We ran HSE06+D3 on tetragonal CuInSiTe4 (I-4) and found that its total spin moment per formula unit is 0.00 μB. We ran r²SCAN on hexagonal CrNiSi (P-62m) and found that its total spin moment per formula unit is 0.00 μB. When tetragonal TiCo2Ge (P42/mmc) is calculated with r²SCAN (remark: another spin order may be lower), the magnetic moment per formula unit is 1.99 μB. We ran HSE06+D3 on TlInSe2 (R3m) and found that its total magnetization per formula unit is 0.00 μ_B. When monoclinic PbMn2I6 (C2/m) is calculated with PBEsol+SOC (remark: other calculations of this phase find no net moment), the total spin moment is 10.0 μB per formula unit. When trigonal Na2TiO2 (P-3m1) is calculated with r²SCAN (remark: the magnetic order is undecided), the total magnetic moment per formula unit is 1.04 μB. We ran r²SCAN on rhombohedral Na3Sc2O4F (R-3m) and found that its net magnetic moment is 0.00 μB per formula unit. When tetragonal CrTiCN (P4/mmm) is calculated with r²SCAN (remark: not the ground state), the magnetic moment is 2.79 μB/formula unit. We ran rMS-RPBEl on trigonal TlCdCrF6 (P312) (remark: another spin order may be lower) and found that its magnetic moment is 3.00 μB per formula unit. We ran r2SCAN+rVV10 on monoclinic Mg(ClO3)2·2H2O (P21/c) and found that its total magnetic moment is 0.00 μB/formula unit. We ran LAK on orthorhombic CrNiF4 (Cmmm) (remark: not the ground state) and found that its net moment per formula unit is 4.03 μB. When orthorhombic Ni2Cu3 (Immm) is calculated with HISS (remark: doubtful: the cell isn't fully relaxed; another spin order may be lower), the total magnetic moment per formula unit is 1.89 μB. When tetragonal PdPb7Bi2 (I4/m) is calculated with r²SCAN, the total spin moment per formula unit is 0.00 μB. We ran PBEsol+SOC on cubic NbRhSb (F-43m) and found that its magnetic moment per formula unit is 0.00 μB. When rhombohedral V3RuTe6 (R-3) is calculated with BEEF-vdW (remark: not the ground state), the magnetic moment per formula unit is 5.34 μB. We ran HSEsol on cubic Cs16Ag7Nd8MgBr48 (Fm-3m) (remark: 4f moments left out) and found that its net magnetic moment is 0.00 μB per formula unit. We ran r2SCAN+rVV10 on monoclinic HgIn4S6 (C2/m) and found that its total spin moment is 0.00 μB/formula unit. When tetragonal Ti2Ge (I4/mmm) is calculated with PBEsol, the total spin moment per formula unit is 0.00 μB. When cubic perovskite BaIrO3 is calculated with PBE0, the total magnetic moment per formula unit is 1.0 μB. When trigonal BaSr7Bi16O48 (P-31m) is calculated with HSE06, the net moment per formula unit is 0.00 μB. When AgHg7Cd16Se16S8 (P1) is calculated with r2SCAN+rVV10, the total spin moment is 0.00 μB per formula unit. When cubic CsOsF6 (F-43m) is calculated with r²SCAN, the total magnetic moment is 3.00 μB per formula unit. When triclinic CsRbSiTe3 (P-1) is calculated with r2SCAN+rVV10, the magnetic moment is 0.00 μB per formula unit. When tetragonal Pb31CoSe32 (P4/mmm) is calculated with r2SCAN+rVV10, the total magnetization per formula unit is 0.00 μ_B. When triclinic Mn8TiSi15O40 (P-1) is calculated with r2SCAN+U (remark: the magnetic order is undecided), the net moment per formula unit is 0.00 μB. When trigonal W4Mo3Se24S14 (P3) is calculated with HSE06+D3, the total magnetic moment is 0.00 μB per formula unit. When rhombohedral LiVS2 (R-3m) is calculated with r²SCAN, the net moment is 0.00 μB/formula unit. We ran r²SCAN on orthorhombic Y3Cu4Sn4 (Immm) and found that its net moment is 0.00 μB/formula unit. We ran r²SCAN on orthorhombic Nb7Sn (Fmmm) and found that its total spin moment per formula unit is 0.00 μB. We ran PBEsol on tetragonal Sm8Pd7TlSb16 (I-4m2) (remark: 4f moments left out) and found that its total spin moment is 0.00 μB per formula unit. We ran optB88-vdW on tetragonal Cr2Ru3Al (P4/mmm) (remark: another spin order may be lower) and found that its magnetic moment per formula unit is 3.11 μB. When hexagonal IrSi3 (P63mc) is calculated with LAK, the net magnetic moment is 0.00 μB per formula unit.